DFT results

r2SCAN predicts that InGaWO₆ (space group P-31c) has a heat of formation of -2.08 eV per atom.

r2SCAN gives NaAlS2 (space group C2) a crystal density of 1.453 g/cm3, a mean nearest-neighbor separation of 2.398 Å, a unit-cell parameter a of 5.755 Å, a lattice parameter b of 13.56 Å, a lattice constant c of 6.685 Å and a conventional unit cell angle β of 90.02 degrees.

r2SCAN, against HSE06's band edges gives Li on Zn's site in Ag2Zn(CO3)2 (space group R-3) an energy of the defect's acceptor level (E_VBM = 0) of 1.02 eV and a depth of the defect's deepest level from the nearer band edge of 1.02 eV.

r2SCAN+rVV10 shifted to the HSE06 gap predicts that CdHClF2 (space group P21/m) has a long-wavelength limit of the optical refractive index n_∞ of 1.79, an ε_inf of 3.20, a real part of the complex refractive index at 589 nm of 1.82, an optical anisotropy Δn in the long-wavelength limit of 0.076, a refractive-index anisotropy at 589 nm of 0.085 and an Abbe number of 38.

r2SCAN predicts that CaAgAs (space group P63mc) has an effective mass of conduction electrons within the a–b plane of 0.046 m₀ and an electron effective mass m_e* along the c direction of 0.26 m₀.

PET-OMat-S (machine-learned potential) predicts that RuCoSi₄ (space group R-3m) (at p = 10 GPa) has a mean atomic volume of 13.3 Å³/atom.

r2SCAN with HSE06 band edges gives a S-for-P substitution (S_P) in zinc-blende BP (space group F-43m) (at the chemical potential limit most favorable to the defect) (remark: further charges may be stable) a formation energy at the VBM for charge state +1 of 0.22 eV and a formation energy at the VBM for charge state 0 of 2.13 eV.

PBEsol gives Fe₄Co₃ (space group I4/mmm) a heat of formation of -0.02 eV per atom.